When orthorhombic Hf₃Zr₂Al (space group Cmmm) is calculated with r2SCAN, the free-carrier plasma frequency is 3.29 eV, the Fermi-surface rms average of vF is 3.06 ×10⁵ m/s, the resistivity–mean free path product (ρλ) is 14.7 ×10⁻¹⁶ Ω m², the minimum unscreened plasma frequency is 3.01 eV, the Drude plasma energy (maximum over directions) is 3.49 eV and the best-axis ρλ is 12.3 ×10⁻¹⁶ Ω m². We ran r2SCAN on hexagonal La₅Si₃P (space group P6₃/mcm) and found that its free-carrier plasma frequency is 0.48 eV, its Fermi-surface rms average of vF is 2.47 ×10⁵ m/s, its resistivity–mean free path product (ρλ) is 565 ×10⁻¹⁶ Ω m², its minimum unscreened plasma frequency is 0.38 eV, its Drude plasma energy (maximum over directions) is 0.63 eV and its best-axis ρλ is 359 ×10⁻¹⁶ Ω m². When monoclinic Y₂Cu₃Zn₂ (space group C2/m) is calculated with r2SCAN, the free-carrier plasma frequency is 4.18 eV, the Fermi-surface rms average of vF is 3.99 ×10⁵ m/s, the resistivity–mean free path product (ρλ) is 13.1 ×10⁻¹⁶ Ω m², the minimum unscreened plasma frequency is 3.13 eV, the Drude plasma energy (maximum over directions) is 5.44 eV and the best-axis ρλ is 8.65 ×10⁻¹⁶ Ω m². When DyMo6S8 (space group R-3) is calculated with r2SCAN, the free-carrier plasma frequency is 1.49 eV, the Fermi-surface rms average of vF is 2.06 ×10⁵ m/s, the resistivity–mean free path product (ρλ) is 47.0 ×10⁻¹⁶ Ω m², the minimum unscreened plasma frequency is 1.04 eV, the Drude plasma energy (maximum over directions) is 2.11 eV and the best-axis ρλ is 23.0 ×10⁻¹⁶ Ω m². When Ca3Pd2Sb4 (space group C2/m) is calculated with r²SCAN+rVV10, the free-carrier plasma frequency is 2.87 eV, the Fermi-surface rms average of vF is 4.30 ×10⁵ m/s, the resistivity–mean free path product (ρλ) is 27.6 ×10⁻¹⁶ Ω m², the minimum unscreened plasma frequency is 1.90 eV, the Drude plasma energy (maximum over directions) is 3.31 eV and the best-axis ρλ is 21.6 ×10⁻¹⁶ Ω m². We ran r2SCAN on monoclinic Pd₃Pt₃Ag₂ (space group C2/m) and found that its free-carrier plasma frequency is 4.11 eV, its Fermi-surface rms average of vF is 2.86 ×10⁵ m/s, its resistivity–mean free path product (ρλ) is 10.1 ×10⁻¹⁶ Ω m², its minimum unscreened plasma frequency is 3.80 eV, its Drude plasma energy (maximum over directions) is 4.57 eV and its best-axis ρλ is 8.67 ×10⁻¹⁶ Ω m². When hexagonal La₆GaSn₂ (space group P6̄2m) is calculated with r2SCAN, the free-carrier plasma frequency is 1.53 eV, the Fermi-surface rms average of vF is 2.13 ×10⁵ m/s, the resistivity–mean free path product (ρλ) is 49.2 ×10⁻¹⁶ Ω m², the minimum unscreened plasma frequency is 1.31 eV, the Drude plasma energy (maximum over directions) is 1.90 eV and the best-axis ρλ is 32.3 ×10⁻¹⁶ Ω m². When Ba3Y3ScSe8 (space group R-3m) is calculated with r²SCAN+rVV10, the free-carrier plasma frequency is 2.97 eV, the Fermi-surface rms average of vF is 6.04 ×10⁵ m/s, the resistivity–mean free path product (ρλ) is 33.9 ×10⁻¹⁶ Ω m², the minimum unscreened plasma frequency is 2.87 eV, the Drude plasma energy (maximum over directions) is 3.02 eV and the best-axis ρλ is 33.6 ×10⁻¹⁶ Ω m². We ran r2SCAN on orthorhombic ScIrSi (space group Pnma) and found that its free-carrier plasma frequency is 1.91 eV, its Fermi-surface rms average of vF is 2.93 ×10⁵ m/s, its resistivity–mean free path product (ρλ) is 41.3 ×10⁻¹⁶ Ω m², its minimum unscreened plasma frequency is 1.50 eV, its Drude plasma energy (maximum over directions) is 2.10 eV and its best-axis ρλ is 35.0 ×10⁻¹⁶ Ω m². We ran r2SCAN on CuAg4Au5 (space group P4/mmm) and found that its free-carrier plasma frequency is 8.26 eV, its Fermi-surface rms average of vF is 12.9 ×10⁵ m/s, its resistivity–mean free path product (ρλ) is 9.54 ×10⁻¹⁶ Ω m², its minimum unscreened plasma frequency is 7.63 eV, its Drude plasma energy (maximum over directions) is 8.56 eV and its best-axis ρλ is 8.70 ×10⁻¹⁶ Ω m². We ran r2SCAN on MgCuSi (space group Imm2) and found that its free-carrier plasma frequency is 5.64 eV, its Fermi-surface rms average of vF is 9.42 ×10⁵ m/s, its resistivity–mean free path product (ρλ) is 15.3 ×10⁻¹⁶ Ω m², its minimum unscreened plasma frequency is 5.20 eV, its Drude plasma energy (maximum over directions) is 6.35 eV and its best-axis ρλ is 11.8 ×10⁻¹⁶ Ω m². When tetragonal Ba₂AgIn₄Ga₃ (space group P4̄m2) is calculated with r2SCAN, the free-carrier plasma frequency is 3.74 eV, the Fermi-surface rms average of vF is 6.61 ×10⁵ m/s, the resistivity–mean free path product (ρλ) is 24.5 ×10⁻¹⁶ Ω m², the minimum unscreened plasma frequency is 2.70 eV, the Drude plasma energy (maximum over directions) is 4.17 eV and the best-axis ρλ is 19.9 ×10⁻¹⁶ Ω m². We ran r2SCAN on orthorhombic SrCu₂GaAl₂ (space group Cmcm) and found that its free-carrier plasma frequency is 3.12 eV, its Fermi-surface rms average of vF is 6.11 ×10⁵ m/s, its resistivity–mean free path product (ρλ) is 33.8 ×10⁻¹⁶ Ω m², its minimum unscreened plasma frequency is 1.71 eV, its Drude plasma energy (maximum over directions) is 3.82 eV and its best-axis ρλ is 23.3 ×10⁻¹⁶ Ω m². When tetragonal La₂Ir₃CuAs₄ (space group P4̄m2) is calculated with r2SCAN, the free-carrier plasma frequency is 3.77 eV, the Fermi-surface rms average of vF is 4.71 ×10⁵ m/s, the resistivity–mean free path product (ρλ) is 17.4 ×10⁻¹⁶ Ω m², the minimum unscreened plasma frequency is 2.39 eV, the Drude plasma energy (maximum over directions) is 4.30 eV and the best-axis ρλ is 13.4 ×10⁻¹⁶ Ω m². We ran r2SCAN on rhombohedral Hf₃TaAl₈ (space group R3m) and found that its free-carrier plasma frequency is 3.53 eV, its Fermi-surface rms average of vF is 4.20 ×10⁵ m/s, its resistivity–mean free path product (ρλ) is 18.5 ×10⁻¹⁶ Ω m², its minimum unscreened plasma frequency is 3.46 eV, its Drude plasma energy (maximum over directions) is 3.66 eV and its best-axis ρλ is 17.6 ×10⁻¹⁶ Ω m². We ran r2SCAN on hexagonal Mg₂PdAl (space group P6₃/mmc) and found that its free-carrier plasma frequency is 5.88 eV, its Fermi-surface rms average of vF is 8.90 ×10⁵ m/s, its resistivity–mean free path product (ρλ) is 13.6 ×10⁻¹⁶ Ω m², its minimum unscreened plasma frequency is 3.60 eV, its Drude plasma energy (maximum over directions) is 6.74 eV and its best-axis ρλ is 10.9 ×10⁻¹⁶ Ω m².